rhombohedral Cr2Te3 (R-3) was studied in HSE06, where its total spin moment equals 0.09 μB/formula unit.
orthorhombic WMo2NiB3 (Cmcm) was studied in r²SCAN, where its total spin moment equals 0.00 μB per formula unit.
Within r²SCAN, rhombohedral Hf2In7C (R-3m) is found to have a magnetic moment per formula unit of 0.00 μB.
monoclinic Ba3CaPb2O8 (Pm) was studied in r²SCAN, where its net magnetic moment per formula unit equals 0.00 μB.